Compound  Space group  Functional  Result
rhombohedral Cu1 Pt1 Rh2  R3m  r²SCAN  resistivity times mean free path along worst axis 7.77 ×10⁻¹⁶ Ω m²
tetragonal Bi1 N1 Ni1 Sr2  P4/mmm  r²SCAN  resistivity times mean free path along worst axis 238 ×10⁻¹⁶ Ω m²
orthorhombic Gd3 Ni2 Rh2 Si4  Immm  r²SCAN  resistivity times mean free path along worst axis 28.4 ×10⁻¹⁶ Ω m²
tetragonal As3 Ba2 Pt7 Sc1  I-4m2  r²SCAN  resistivity times mean free path along worst axis 83.5 ×10⁻¹⁶ Ω m²
orthorhombic Y1 Zn4 Zr1  Pmmm  r²SCAN  resistivity times mean free path along worst axis 17.7 ×10⁻¹⁶ Ω m²
monoclinic Ag3 Au2 Ca1  C2/m  r²SCAN  resistivity times mean free path along worst axis 26.5 ×10⁻¹⁶ Ω m²
tetragonal As4 Ca2 Ni3 Ti1  P-4m2  r²SCAN  resistivity times mean free path along worst axis 150 ×10⁻¹⁶ Ω m²; spin polarisation of current 7 %
PrCo2Al8  Pbam  r²SCAN  resistivity times mean free path along worst axis 53.5 ×10⁻¹⁶ Ω m²
tetragonal Ga1 Ni1 Ti2  P4/mmm  r²SCAN  resistivity times mean free path along worst axis 37.6 ×10⁻¹⁶ Ω m²; spin polarisation of current 20 %
orthorhombic La2 Ni1 Pt1 Si4  Amm2  r²SCAN  resistivity times mean free path along worst axis 20.8 ×10⁻¹⁶ Ω m²
monoclinic Hf1 P4 Sc1 Zr2  P2/m  r²SCAN  resistivity times mean free path along worst axis 14.0 ×10⁻¹⁶ Ω m²
tetragonal Co5 Ti4 V1  P4/mmm  r²SCAN  resistivity times mean free path along worst axis 17.1 ×10⁻¹⁶ Ω m²; spin polarisation of current 53 %
orthorhombic Ag1 Cu3 Sr4  Pmm2  r²SCAN  resistivity times mean free path along worst axis 32.0 ×10⁻¹⁶ Ω m²
orthorhombic P2 Pd1 Sr1  Cmcm  r²SCAN  resistivity times mean free path along worst axis 45.8 ×10⁻¹⁶ Ω m²
tetragonal Ca4 In5 Mg1  P4/mmm  r²SCAN  resistivity times mean free path along worst axis 18.4 ×10⁻¹⁶ Ω m²
rhombohedral Co8 Ge1 Mn4 Si3  R-3m  r²SCAN  resistivity times mean free path along worst axis 17.2 ×10⁻¹⁶ Ω m²; spin polarisation of current 100 %
orthorhombic Ir1 Nb6 W1  Amm2  r²SCAN  resistivity times mean free path along worst axis 12.3 ×10⁻¹⁶ Ω m²
CaCoNb2N4  Cmcm  r²SCAN  resistivity times mean free path along worst axis 304 ×10⁻¹⁶ Ω m²
triclinic Ca7 Mn8 O21 Sr1  P1  r2SCAN+U  resistivity times mean free path along worst axis 155 ×10⁻¹⁶ Ω m²; spin polarisation of current 100 %
monoclinic Au3 Cu2 Zn2  C2/m  r²SCAN  resistivity times mean free path along worst axis 12.4 ×10⁻¹⁶ Ω m²
Sc2ZnAl2  P4/mbm  r²SCAN  resistivity times mean free path along worst axis 27.8 ×10⁻¹⁶ Ω m²
orthorhombic Co2 Si7 Y3  Amm2  r²SCAN  resistivity times mean free path along worst axis 47.3 ×10⁻¹⁶ Ω m²
monoclinic S4 Sc4 Y1  C2/m  r²SCAN  resistivity times mean free path along worst axis 24.9 ×10⁻¹⁶ Ω m²
orthorhombic Ge1 Na2 Zn1  Cmcm  r²SCAN  resistivity times mean free path along worst axis 606 ×10⁻¹⁶ Ω m²
tetragonal Ni1 Pd1 Rh1  I4mm  r²SCAN  resistivity times mean free path along worst axis 10.8 ×10⁻¹⁶ Ω m²; spin polarisation of current 19 %
rhombohedral As2 Sc1 Zr1  R-3m  r²SCAN  resistivity times mean free path along worst axis 15.7 ×10⁻¹⁶ Ω m²
tetragonal Hf1 Zn8  I4/mmm  r²SCAN  resistivity times mean free path along worst axis 14.2 ×10⁻¹⁶ Ω m²
orthorhombic Al1 Ge3 Ti2  Amm2  r²SCAN  resistivity times mean free path along worst axis 35.4 ×10⁻¹⁶ Ω m²
rhombohedral Ga4 Pd1 Pt3  R3  r²SCAN  resistivity times mean free path along worst axis 27.7 ×10⁻¹⁶ Ω m²
tetragonal Ca2 Ga4 Ni1 Pd3  P-4m2  r²SCAN  resistivity times mean free path along worst axis 20.0 ×10⁻¹⁶ Ω m²; spin polarisation of current 11 %
orthorhombic Ga1 Mo5 Nb6  Immm  r²SCAN  resistivity times mean free path along worst axis 14.7 ×10⁻¹⁶ Ω m²
monoclinic C2 Hf2 Ta1  C2/c  r²SCAN  resistivity times mean free path along worst axis 23.8 ×10⁻¹⁶ Ω m²